First-principles data

HfNi2B2 (C2/c)
functional: r2SCAN meta-GGA
net magnetic moment: 0.00 μB/formula unit

Co3Ni3Te8 (R-3m)
functional: r2SCAN meta-GGA
net magnetic moment: 0.00 μB/formula unit

LaI2F (P63/mmc)
functional: r2SCAN+D4
net magnetic moment: 0.00 μB/formula unit

pseudo-hollandite Cr5TlSe8
functional: LAK
net magnetic moment: 15.00 μB/formula unit

ScSbS3 (Pnma)
functional: HSE06+D3
net magnetic moment: 0.00 μB/formula unit

NiMnBaAs2 (I-4m2)
functional: r2SCAN meta-GGA
net magnetic moment: 3.0 μB/formula unit

Ta3YN6 (Ia-3)
functional: r2SCAN meta-GGA
net magnetic moment: 0.00 μB/formula unit

Fe3O10S2 (P-1)
functional: r2SCAN+U
net magnetic moment: 4.00 μB/formula unit

Ga3Li8 (R-3m)
functional: r2SCAN meta-GGA
net magnetic moment: 0.00 μB/formula unit

SnHgCu2Te3S (Cm)
functional: HSEsol
net magnetic moment: 0.00 μB/formula unit

La2LuAlO6 (R-3)
functional: r2SCAN meta-GGA
net magnetic moment: 0.00 μB/formula unit

Rb2HgBr2F2 (I4/mmm)
functional: r2SCAN+rVV10
net magnetic moment: 0.00 μB/formula unit

EuI2 (Pnma)
functional: r2SCAN+rVV10
net magnetic moment: 7.00 μB/formula unit

pyrite-type PdSb2
functional: r2SCAN meta-GGA
net magnetic moment: 0.00 μB/formula unit

AuCuO2 (C2/m)
functional: r2SCAN meta-GGA
remark: the magnetic order is undecided
net magnetic moment: 0.30 μB/formula unit

proustite Ag3AsS3
functional: HSE06 hybrid DFT
net magnetic moment: 0.00 μB/formula unit

Ni2CuAg (F-43m)
functional: r2SCAN+rVV10
remark: another spin order may be lower
net magnetic moment: 0.89 μB/formula unit

SrHgC2O6 (R-3)
functional: r2SCAN meta-GGA
net magnetic moment: 0.00 μB/formula unit

Ru4NdRbP4 (C2/m)
functional: r2SCAN meta-GGA
remark: 4f moments left out
net magnetic moment: 0.00 μB/formula unit

Mo2GaMnCoLi3O8 (P2)
functional: r2SCAN+U
net magnetic moment: 2.00 μB/formula unit

Pd7NiPtFeMn2 (Cm)
functional: r2SCAN meta-GGA
remark: another spin order may be lower
net magnetic moment: 14.80 μB/formula unit

NiNbAs2 (Pnma)
functional: r2SCAN meta-GGA
net magnetic moment: 0.00 μB/formula unit

CoMoNb (P3m1)
functional: mBEEF
remark: another spin order may be lower
net magnetic moment: 1.48 μB/formula unit

Y2CaO4 (Cmcm)
functional: r2SCAN meta-GGA
net magnetic moment: 0.00 μB/formula unit